Within r2SCAN+rVV10, RhBa4I3 (P2/c, no. 13) is found to have a cell volume V (16 atoms) of 671.5 Å³ and a volume per atom of 41.97 Å³.
Within DFT (PBEsol), TiNb5C3 (P31m) is found to have a unit cell volume (9 atoms) of 122.4 Å³ and a volume per atom of 13.60 Å³.
Pb3SnCl4I4 (P1, no. 1) was studied in r2SCAN+rVV10, where its unit cell volume (Z = 1) equals 419.6 Å³.
CdK2SiTe4 (Fmm2, no. 42) was studied in DFT (PBEsol), where its unit-cell volume equals 3032 Å³, its number of formula units Z equals 12 and its volume per atom equals 31.58 Å³.
Within DFT (r2SCAN), Ag3KCs2O6 (C2/m, no. 12) is found to have a cell volume V of 886.8 Å³ and a number of formula units Z of 4.
Within PET-OMat-S (machine-learned potential), YAlN2 (P-6m2) is found to have a unit-cell volume of 56.61 Å³ and a number of atoms in the cell of 4.
CuLiClBr (P3m1, no. 156) was studied in DFT (r2SCAN), where its volume of the unit cell (Z = 1) equals 86.04 Å³.
TiMn2Sr6Ge3O18 (P3m1, no. 156) was studied in DFT (r2SCAN), where its unit-cell volume (30 atoms) equals 333.6 Å³ and its volume per atom equals 11.12 Å³.
Within DFT (PBEsol), Pt3CuRh (I4mm, no. 107) is found to have a volume of the unit cell (10 atoms) of 142.2 Å³ and a volume per atom of 14.22 Å³.
Within DFT (r2SCAN), Sn8AuAg (P2/c, no. 13) is found to have a unit cell volume (Z = 2) of 513.2 Å³.
Cs4Pb9 (I4mm) was studied in DFT (PBE), where its conventional cell volume (Z = 2) equals 1292 Å³.
AuRh7 (Fm-3m, no. 225) was studied in DFT (r2SCAN), where its unit cell volume equals 453.4 Å³ and its number of atoms in the cell equals 32.
Within DFT (r2SCAN), Al2InNAs2 (I-4m2, no. 119) is found to have a cell volume V (Z = 2) of 229.3 Å³.
Within DFT (r2SCAN), Sm2SnS5 (Pbam) is found to have a unit-cell volume (16 atoms) of 346.2 Å³ and a volume per atom of 21.64 Å³.
Within DFT-LDA, AlCu3 (Pmmn, no. 59) is found to have a unit cell volume of 92.34 Å³ and a number of atoms in the cell of 8.
CdAg2GeSe2Te2 (C2, no. 5) was studied in SevenNet-0 (machine-learned potential), where its volume of the conventional unit cell equals 483.9 Å³, its number of atoms in the cell equals 16 and its volume per atom equals 30.25 Å³.
NbTiZrN3 (Imm2, no. 44) was studied in MACE-MPA-0 (machine-learned potential), where its cell volume V equals 131.9 Å³ and its number of formula units Z equals 2.
Cd3Ag2Au4 (C2/m, no. 12) was studied in hybrid DFT (HSE06), where its unit-cell volume equals 338.1 Å³, its number of atoms in the cell equals 18 and its volume per atom equals 18.79 Å³.
CeZrV2Ge2 (P21/m) was studied in DFT (PBE), where its cell volume V (Z = 2) equals 216.8 Å³.
Within PET-OMAD-S+D3(BJ) (machine-learned potential), Al5InTe3Se3 (Cm, no. 8) is found to have a cell volume V of 632.2 Å³ and a number of atoms in the cell of 24.
Within DFT (r2SCAN), BaSr2CaTe4 (P2/m) is found to have a cell volume V of 304.4 Å³, a number of formula units Z of 1 and a volume per atom of 38.05 Å³.
Within r2SCAN+rVV10, IrSnS4 (Pbcm, no. 57) is found to have a volume of the conventional unit cell (48 atoms) of 1026 Å³.
Within DFT (r2SCAN), Ru2CuO6 (P321, no. 150) is found to have a cell volume V of 269.7 Å³, a number of formula units Z of 3 and a volume per atom of 9.990 Å³.
Within DFT (r2SCAN), FeRuBi2O6 (Cm, no. 8) is found to have a unit cell volume (20 atoms) of 263.6 Å³ and a volume per atom of 13.18 Å³.
Within DFT (PBEsol), Al4Ga2P3As3 (Pmm2, no. 25) is found to have a volume of the conventional unit cell (Z = 1) of 258.5 Å³.
SnCuAg2 (Pmm2, no. 25) was studied in DFT (PBE), where its unit cell volume (Z = 2) equals 145.6 Å³.
Ni6CrY (P4/mmm, no. 123) was studied in DFT (PBEsol), where its conventional cell volume equals 96.79 Å³, its number of formula units Z equals 1 and its volume per atom equals 12.10 Å³.
Within DFT (PBEsol), Si2CGe (I-42d, no. 122) is found to have a cell volume of 236.8 Å³ and a number of formula units Z of 4.
Within r2SCAN+rVV10, HfOS (P213) is found to have a unit cell volume of 181.7 Å³ and a number of formula units Z of 4.
Nb10Ta (C2/m, no. 12) was studied in PET-OMat-S (machine-learned potential), where its unit cell volume (22 atoms) equals 402.5 Å³.
Within r2SCAN+rVV10, Sn2CuCoZr2 (P3m1, no. 156) is found to have a cell volume V of 110.8 Å³ and a number of formula units Z of 1.
Within DFT (r2SCAN), Ce2N2Te (I4/mmm) is found to have a unit-cell volume of 204.5 Å³ and a number of formula units Z of 2.